Simulation summary

B2 Fe5 Hf2 Mo1 in P4/mbm; r2SCAN meta-GGA; plasma frequency ωp 1.90 eV; root-mean-square Fermi velocity 2.38 ×10⁵ m/s; ρλ 34.8 ×10⁻¹⁶ Ω m²; ħω_p,min 1.29 eV; highest plasma frequency ωp in any direction 2.74 eV; figure of merit ρλ along the optimal transport axis 17.2 ×10⁻¹⁶ Ω m²